[r²SCAN+rVV10] AsIrTe₄ in P2/m: density of electronic states at εF = 0.44 per eV per atom